## RaAs2O6 (P-31m), +0.8% axial strain in the [1-100] direction
SOGGA results
energy relative to the unstrained structure: 0.423 meV atom⁻¹
longitudinal stress in uniaxial tension (+) or compression (−): 1.386 GPa

## Ti2P2O9 (P2_1/c), +1.6% axial strain in the [010] direction
r²SCAN results
energy relative to the unstrained structure: 0.861 meV atom⁻¹
longitudinal stress in uniaxial tension (+) or compression (−): 1.018 GPa